DFT results

- calcite LuBO3 (R-3c, rhombohedral): Boltzmann equation in r2SCAN r2SCAN BTE coherent share of κ_lat at 300 K 2.55 %, lattice thermal conductivity anisotropy ratio κ_max/κ_min at 300 K (BTE, r2SCAN) 1.10, κ_lat along the lowest-conductivity axis (T = 300 K, BTE, r²SCAN) 8.58 W m-1 K-1, average relative linewidth ⟨Γ/ω⟩ at 300 K from the r2SCAN phonon Boltzmann equation 1.65 %, κl,avg at T = 300 K (r²SCAN) 8.9 W m-1 K-1